compound & symmetry & system & theory & remark & result \\
\hline
Pr3NS3 & Pnma & (101) surface, ending in half a plane of S over half a plane of S and Pr, from the bulk band edges & DFT (r2SCAN) & 4f levels left out & surface electron affinity χ 3.77 eV \\
Mg2CdTe3 & Cc & interstitial H, in the growth that favours it most & r2SCAN+rVV10 with HSE06 band edges & - & defect formation energy E^f for a mid-gap Fermi level 1.98 eV \\
Hf5Sn3Ge & P6_3/mcm & - & DFT (r2SCAN) & - & absorption cross section per particle volume (C_abs/V) for a small sphere immersed in water, 400 to 700 nm 12 μm²/μm³; absorption cross section per particle volume (C_abs/V) for a small sphere immersed in water, 700 to 1350 nm 5.2 μm²/μm³ \\
Cd2PbAs2 & P-3m1 & - & r2SCAN+rVV10 & - & average Bader volume per Cd atom 21.5 Å³; average Bader volume per Pb atom 25.8 Å³; average Bader volume per As atom 28.1 Å³ \\
Pd4AuIn3 & P4/mmm & - & DFT (r2SCAN) & - & width of the hyperbolic region 0.00 eV; mean interband ε″ (800–2500 nm) 19 \\
Sr3SbN & P6_3/mmc & - & r2SCAN+rVV10 & - & volume per atom 28.2 Å3/atom \\
LiEuPd2As2 & P-3m1 & - & DFT (r2SCAN) & - & max. atomic-sphere spin moment ms 6.72 Bohr magnetons \\
orthorhombic LaYO3 & Pnma & +2.4% biaxial strain in the (001) plane, other dimensions held & DFT (PBEsol) & - & minimum optical phonon frequency ω_min at the Γ point (imaginary modes negative) 64.20 cm-1; mean electronic dielectric constant ε∞ 4.620; directionally averaged long-wavelength refractive index 2.149 \\
MnMoTeO6 & P2_12_12 & - & r2SCAN+U+rVV10 & - & density ρ 5.19 g cm⁻³; E_hull (compound itself excluded from the hull) 22 meV atom⁻¹ \\
MgLu3Rh3Cu2 & Amm2 & +1.6% biaxial strain in the (001) plane, other dimensions held & DFT (r2SCAN) & - & average DOS within approximately ±0.2 eV of the Fermi level 0.407 states/eV per atom; strain energy Es 6.156 meV atom⁻¹; mean in-plane normal stress in the tension-positive convention 3.769 GPa \\
Ba2ScTaS6 & P21/c & - & DFT (r2SCAN) & - & bulk modulus under hydrostatic loading 75.6 GPa \\
K2RuW3O12 & R-3m & - & DFT (r2SCAN) & - & energy above the ground-state hull 68 meV atom⁻¹; cohesive energy per atom 5.78 eV per atom; density ρ 5.69 g cm⁻³; spin-orbit-corrected formation energy per atom -2.105 eV per atom \\